Computed values

## ordered In₀.₅Al₀.₅N (space group Pna2₁, orthorhombic)
r2SCAN meta-GGA results
modulus of the aluminum nuclear quadrupole coupling e²Qq/h: 1.21 MHz
position of the highest-frequency peak in the aluminum NQR spectrum: 0.348 MHz

## K₂NaAlAs₂ (space group Ibam, orthorhombic)
r2SCAN+rVV10 results
modulus of the sodium nuclear quadrupole coupling e²Qq/h: 2.64 MHz
position of the highest-frequency peak in the sodium NQR spectrum: 1.41 MHz
EFG Vzz (Al): 0.089 ×10²¹ V/m²
electric field gradient asymmetry η at the aluminum nucleus: 0.19
modulus of the aluminum nuclear quadrupole coupling e²Qq/h: 0.317 MHz
position of the highest-frequency peak in the aluminum NQR spectrum: 0.094 MHz